Calculated properties

WC gives caesium lead bromide in Cmcm, orthorhombic (-2% uniaxial deformation along [100]) a calculated direct band gap of 2.822 eV.

HSE06 + spin-orbit coupling predicts that hole carriers in CuScZrS4 in Imma, orthorhombic has a Seebeck coefficient S at T = 600 K and doping concentration 1e+18 cm⁻³ of 628 μV K⁻¹, a Seebeck coefficient S at T = 600 K and doping concentration 1e+19 cm⁻³ of 433 μV K⁻¹, a Seebeck coefficient S at T = 600 K and doping concentration 1e+20 cm⁻³ of 243 μV K⁻¹ and a Seebeck coefficient S at T = 600 K and doping concentration 1e+21 cm⁻³ of 87 μV K⁻¹.

EV93 gives RbTaP2O8 in C2/m, monoclinic (+1% uniaxial deformation along [001]) (remark: doubtful) a hole effective mass (harmonic mean over directions) of 3.844 m_e.

HSE06 predicts that RbAc2PaS6 in R3, rhombohedral has a calculated energy gap of 3.31 eV.

r2SCAN+rVV10 predicts that the PtSb(10-10)/Ga2Te5(101) interface (remark: this method failed a lab check: work of separation) has an ideal work of separation (W_sep) of 0.681 J m-2.

r2SCAN+rVV10 predicts that amorphous tin-germanium-antimony-selenium (13 at.% Sn, 18 at.% Ge, 6 at.% Sb and 63 at.% Se) (remark: a learned potential made the glass) has a harmonic phonon specific heat at 500 K of 0.286 J g⁻¹ K⁻¹ and a harmonic phonon specific heat at 600 K of 0.288 J g⁻¹ K⁻¹.

r2SCAN gives MgBe12C5N2(01-18) surface in R-3m, rhombohedral a valence band maximum below the vacuum level of 3.34 eV.

In experiments on NiP2 (monoclinic, C2/c), the band gap is 0.5 eV (polycrystal, thermal gap extrapolated to 0 K, resistivity vs temperature). HSE03 gives cubic NiP2 in Pa-3 a calculated energy gap of 0.00 eV.

r2SCAN predicts that AcVOSe2 in C2/m, monoclinic has a N(EF) including spin-orbit coupling of 0.08 per eV per atom.

r2SCAN+rVV10 predicts that C4H7ON in P-1 has a second-order elastic constant C11 of 26.7 GPa, a second-order elastic constant C12 of 7.8 GPa, a second-order elastic constant C13 of 14.4 GPa, a second-order elastic constant C22 of 26.4 GPa, a second-order elastic constant C23 of 6.8 GPa and a second-order elastic constant C33 of 21.9 GPa.

HSE06 gives K2HgBr2F2 in I4/mmm, tetragonal a calculated direct band gap of 3.92 eV, a calculated E_gap with SO coupling of 3.23 eV and a calculated smallest same-k valence-to-conduction gap with SOC of 3.76 eV.

r2SCAN gives FeSi-type ruthenium monosilicide in P2_13, cubic an average volume per atom of 13.0 Å^3/atom.

SevenNet-l3i5 (machine-learned potential) predicts that CuHg2InSe4 in I-4, tetragonal has an elastic tensor component C44 of 21.94 GPa, a Poisson's ratio (Voigt–Reuss–Hill average) of 0.349, a longitudinal sound speed in the polycrystalline material of 3.228 km/s, a transverse elastic wave velocity in the polycrystal of 1.554 km/s and a Debye temperature (elastic) of 171.2 K.

r2SCAN gives Y3MgSn2 in Immm a ΔHf of -0.71 eV atom⁻¹.

an estimate of Ce³⁺'s light (r2SCAN+U ΔSCF and a learned potential's force constants) predicts that BaInI3 in Pnma, orthorhombic has an estimated Stokes shift for trivalent cerium of 0.08 eV and a predicted full width at half maximum of each of the two Ce³⁺ emission sub-bands at 300 K of 105 meV.

r2SCAN+rVV10 gives Cs2PuBr4F2 in C2/m an energy above hull (E_hull) of 63 meV/atom, an E_coh of 3.89 eV atom⁻¹, a ρ of 4.97 g cm⁻³ and a spin-orbit-corrected formation energy per atom of -2.462 eV atom⁻¹.